formula	symmetry	method	50 K vibrational entropy [J/(mol K)]	100 K vibrational entropy [J/(mol K)]	200 K vibrational entropy [J/(mol K)]	298 K vibrational entropy [J/(mol K)]	600 K vibrational entropy [J/(mol K)]	1000 K vibrational entropy [J/(mol K)]	expt.
cubic CoSe2	Pa-3	DFT (r2SCAN)	5.7	26.4	65.4	92.4	143.1	180.9	standard entropy 97.2 J/(mol K) (298 K, slightly extrapolated from data up to 282 K, read from graph)
CsPb	No. 142	DFT (r2SCAN)	40.8	71.4	104.8	124.6	159.4	184.8	-